compound  space group  method  volume [Å³/atom]
CuIrMgZr  F-43m  r²SCAN  16.3
ZnNi2O4  I41/a  r2SCAN+U  9.8
Mg2TiAl  P4/mmm  r²SCAN  18.3
AgAu5In2  Pbam  r²SCAN  18.4
Y4BiSeS2  P2/m  r²SCAN  24.3
CuAsTeO6  P-31c  r2SCAN+U  11.4
Ni7P2Ta  I4/mmm  r²SCAN  11.9
C2GaMn4Sn  P-6m2  r²SCAN  12.4
YCu4Ga2  I4/mmm  PBEsol  14.4
ordered Mg0.4Cd0.2Zn0.4Te  I-4m2  r2SCAN+rVV10  31.5
BiCsO4Rb2  I-42m  vdW-DF-cx  24.9
Ba3O8Ru2  R-3m  CHGNet 0.3.0 (machine-learned potential)  17.6